DFT results

## MgTiNi2 in Fm-3m
r2SCAN meta-GGA results
remark: doubtful: two programs disagree under PBEsol
electrical resistivity at 300 K: 17.9 micro-ohm cm

## glassy SnO$_2$-SiO$_2$-MgO-Ga$_2$O$_3$ (molar ratio 57.4:20.5:19.5:2.6)
r²SCAN+rVV10 results
remark: a learned potential made the glass
c$_v$ (harmonic, 500 K): 0.554 J/(g K)
c$_v$ (harmonic, 600 K): 0.576 J/(g K)

## wurtzite CdO
r2SCAN meta-GGA results
DOS effective mass m$_d$* of the conduction band: 0.066 mₑ
effective density of states in the conduction band at room temperature: 4.2e+17 per cm³
splitting between the lowest and second-lowest conduction bands: 4.25 eV
effective mass (holes): 1.6 mₑ
m*$_{DOS}$,h: 2.6 mₑ
hole effective density of states (Nv) at room temperature: 1e+20 per cm³

## hexagonal Zn$_9$Te$_2$SeC$_9$ in P$\bar{6}$2m
SevenNet-l3i5 (machine-learned potential) results
remark: without LO-TO splitting
highest optical phonon frequency at Γ: 1648 cm^-1

## LiAg2AlF6 in Fm-3m
r2SCAN meta-GGA results
⟨V$_{Bader}$⟩(Li): 2.9 Å3
⟨V$_{Bader}$⟩(Ag): 17.1 Å3
⟨V$_{Bader}$⟩(Al): 3.0 Å3
⟨V$_{Bader}$⟩(F): 11.8 Å3

## TiRuPtCu in Pmmm
r2SCAN meta-GGA results
real part ε$_1$ of the complex permittivity for 633 nm light: 14
imaginary part of the dielectric function at 633 nm: 45

## rhombohedral Ni$_2$GaSbO$_6$ in R3
r²SCAN+U results
DOS effective mass m$_d$* of the conduction band: 0.32 mₑ
effective density of states in the conduction band at room temperature: 4.5e+18 per cm³
separation between the lowest conduction band and the next one of the same spin: 2.08 eV
opposite-spin CB edge relative to the overall CB minimum: 0.00 eV
effective mass (holes): 6.7 mₑ
m*$_{DOS}$,h: 13 mₑ

## monoclinic Zn$_4$SbPN$_6$ in Cm
GGA-PBEsol results
softest optical mode frequency at q = 0 (negative if unstable): 115.3 cm^-1
average electronic part of the relative permittivity: 6.534
long-wavelength index of refraction (isotropic average): 2.556

## trigonal Y$_2$NbS$_5$ in P$\bar{3}$
r²SCAN+rVV10 results
maximum atomic magnetic moment μ$_{max}$: 0.34 μ_B
saturation magnetisation μ_0M_s: 0.01 T
absolute value of the spin polarization at E$_F$: 47 %
energy of the lowest non-ferromagnetic order relative to the ferromagnetic state: -6 meV per magnetic atom

## glassy C$_{0.95}$H$_{0.05}$ (mass density 2.440 g cm⁻³)
r²SCAN+rVV10 results
remark: a learned potential made the glass
scalar pressure P: 4.9 GPa

## monoclinic Be$_8$Sn$_8$BiAs$_{12}$P$_3$(22$\bar{1}$) surface in C2
r2SCAN meta-GGA results
surface energy: 0.81 J/m2

## Sr2CuMnO3S in P4/nmm
r2SCAN meta-GGA results
electric field gradient V$_{zz}$ at Cu: -0.04 ×10²¹ V/m²
η$_Q$(Cu): 0.00
Cu quadrupolar coupling magnitude: 0.235 MHz
highest nuclear quadrupole resonance frequency of copper: 0.117 MHz
electric field gradient V$_{zz}$ at Mn: -3.11 ×10²¹ V/m²
η$_Q$(Mn): 0.00

## monoclinic InGa$_4$Al in C2/m
r2SCAN meta-GGA results
Ga 4p orbital occupancy per atom: 2.0
occupied Ga 4p band center relative to the Fermi level: -3.78 eV
Al 3p orbital occupancy per atom: 1.8
occupied Al 3p band center relative to the Fermi level: -4.54 eV

## tetragonal Ce$_4$PaO$_{10}$ in I4/mmm
r2SCAN meta-GGA results
total spin magnetic moment with spin-orbit coupling: 0.91 μB per formula unit

## rhombohedral Sc$_2$Mg$_2$Ni$_3$ in R$\bar{3}$m
r2SCAN meta-GGA results
PDOS(E$_F$) of scandium 3d orbitals per eV per atom of Sc: 0.75
PDOS(E$_F$) of nickel 3d orbitals per eV per atom of Ni: 0.29

## rhombohedral Na$_3$VO$_3$S in R3c, neutral O vacancy (Vac$_{O}$), under oxygen-rich conditions
r2SCAN meta-GGA results
unrelaxed E$_{form}$: 5.72 eV
change in net magnetic moment: 0.0 μ_B

## tetragonal ADA (NH$_6$AsO$_4$)
r2SCAN meta-GGA results
remark: has imaginary modes
electronic dielectric constant: 2.47
optical index n: 1.57
n$_{max}$ − n$_{min}$: 0.088
reflectance in the transparent region below the gap: 0.049
α$_e$: 8.79 Å³ per formula unit
wavenumber of the highest-lying longitudinal polar phonon: 3332 cm^-1
expt.: refractive index = 1.5232 (at 589 nm, along c)

## rhombohedral Sn$_5$Se$_6$ in R$\bar{3}$m, biaxially strained by -1% in the (0001) plane
r²SCAN+rVV10 results
cell parameter a: 4.067 Å
lattice constant c: 60.89 Å
ρ: 6.097 g/cm3
mean nearest-neighbour distance: 2.829 Å
minimum first-shell coordination distance d$_{min}$ of Sn: 2.758 Å
longest Sn bond length in the first coordination shell: 3.154 Å

## glassy Te$_{65}$Si$_{35}$
r²SCAN+rVV10 results
remark: a learned potential made the glass
mass density: 4.37 g/cm3

## monoclinic Ba$_2$Au in C2/m
r²SCAN+rVV10 results
saturation magnetisation μ_0M_s: 0.009 T
DOS spin polarization at E$_F$: -9 %

## tetragonal Sr$_2$Co$_2$O$_5$ in P4/mmm
r2SCAN meta-GGA results
mean-field ordering temperature: 461 K

## BaSr3Ta4Ir4 in I4mm
r²SCAN-L results
remark: doubtful: it includes the strain energy of another functional's geometry
formation energy per atom: -0.40 eV per atom

## orthorhombic Rb$_2$PdSe$_2$ in Immm, absolute temperature 300 K
r²SCAN+rVV10 results
phonon frequency below which 50% of the heat is carried for a grain size of 100 nm: 50 cm^-1
phonon frequency below which 90% of the heat is carried for a grain size of 100 nm: 96 cm^-1

## HfZrTa2Ge2 in I4mm, +0.5% uniaxial strain along [110]
MACE-MPA-0 (machine-learned potential) results
energy relative to the unstrained structure: 0.431 meV/atom
tension-positive uniaxial stress: 1.471 GPa

## triclinic TiOSCl$_6$ in P$\bar{1}$
r²SCAN + spin-orbit coupling results
r2SCAN band gap with spin-orbit coupling: 2.65 eV

## MgBe$_2$N$_2$(0001)/InSb(111)A interface
r²SCAN+rVV10 results
W$_{sep}$: 0.483 J/m2
shortest interatomic distance across the interface: 2.72 Å
interface dipole: -0.545 eV

## orthorhombic Na$_2$TlNbSe$_4$ in Fmm2
r²SCAN+rVV10 results
E$_{hull}$: 17 meV/atom
cohesive energy E$_c$: 3.75 eV per atom
ρ: 5.07 g/cm3
heat of formation with spin-orbit effects included: -0.962 eV per atom

## monoclinic CsBiSiS$_4$ in P2$_1$/c
r²SCAN and r²SCAN+rVV10 results
electronic dielectric constant: 5.23
ε$_0$ − ε$_∞$: 11.7
optical index n: 2.29
n$_{max}$ − n$_{min}$: 0.425
reflectance in the transparent region below the gap: 0.153
α$_e$: 27.3 Å³ per formula unit

## SrCu16Be7SnSi7Te32 in P-42m
r²SCANh results
magnetic moment per atom: 0.00 μB per atom

## hexagonal Y$_3$RuAl$_3$Si$_2$ in P$\bar{6}$2m
r2SCAN meta-GGA results
single-crystal elastic constant C11: 171 GPa
single-crystal elastic constant C12: 41.0 GPa
single-crystal elastic constant C13: 72.7 GPa
single-crystal elastic constant C33: 201 GPa
single-crystal elastic constant C44: 99.1 GPa

## rhombohedral BaMgAg$_2$ in R3m
r2SCAN meta-GGA results
mean Bader effective charge Q$_B$ of Ba: 1.16 e
mean Bader effective charge Q$_B$ of Mg: 1.05 e
mean Bader effective charge Q$_B$ of Ag: -1.11 e

## trigonal Sr$_2$Zn$_2$O$_2$SeS in P3m1
r2SCAN meta-GGA results
remark: signs depend on the cell's orientation
piezoelectric stress coefficient e$_{15}$: -0.41 C/m²
piezoelectric stress coefficient e$_{22}$: 0.07 C/m²
piezoelectric stress coefficient e$_{31}$: -0.41 C/m²
piezoelectric stress coefficient e$_{33}$: 0.29 C/m²